When F₂Ti [R3m] is calculated with vdW-DF3-opt2, the unit-cell volume (hexagonal axes, Z = 3) is 103.5 Å³.
When LaTe₆Th [Amm2] is calculated with vdW-DF3-opt2, the unit-cell volume (16 atoms) is 505.8 Å³ and the volume per atom is 31.61 Å³.
When MoS₆TaW [Cm] is calculated with PBE+D3(BJ), the unit-cell volume (18 atoms) is 316.5 Å³ and the volume per atom is 17.58 Å³.
We ran DFT (PBE) on 2H-CGe and found that its unit-cell volume (Z = 2) is 48.80 Å³.
When PdS₂SnTe [C2/m] is calculated with r²SCAN+rVV10, the unit-cell volume is 524.9 Å³ and the number of atoms in the cell is 20.
When zinc-blende BeSe is calculated with SCAN, the unit-cell volume is 137.1 Å³ and the number of formula units Z is 4.
When GeHgSb₂ [R-3m] is calculated with DFT (r2SCAN), the unit-cell volume (hexagonal axes) is 305.2 Å³, the number of atoms in the cell is 12 and the volume per atom is 25.43 Å³.
We ran HSE06+D3 on H3PO4 [Cm] (remark: doubtful: it relaxed to a cell whose proportions differ from the given one's by over 8%) and found that its unit-cell volume (16 atoms) is 153.5 Å³.